We ran DFT-HSE06 on BiGaTe3 (space group P21/m) and found that its theoretical bandgap energy is 0.44 eV. We ran DFT-HSE06 on monoclinic BiGaIr2S6 (space group No. 11) and found that its theoretical bandgap energy is 1.64 eV. When tetragonal Mg2CrF6 (space group No. 136) is calculated with DFT-HSE06, the theoretical bandgap energy is 3.72 eV. When orthorhombic (SeOF3)(PF6) (space group No. 62) is calculated with HSE06+D3, the theoretical bandgap energy is 4.35 eV. Experiment gives MgSe (zinc blende, F-43m) a band gap of 4.05 eV (300 K). We ran r2SCAN+rVV10 on wurtzite MgSe and found that its theoretical bandgap energy is 3.33 eV. When triclinic AgCu2MgO2(SeO4)2 (space group No. 1) is calculated with DFT-HSE06, the theoretical bandgap energy is 1.79 eV. When tetragonal YNbAsO (space group No. 129) is calculated with HISS, the theoretical bandgap energy is 0.00 eV. We ran DFT-HSE06 on monoclinic C6H4N2S4 (space group No. 14) and found that its theoretical bandgap energy is 2.85 eV.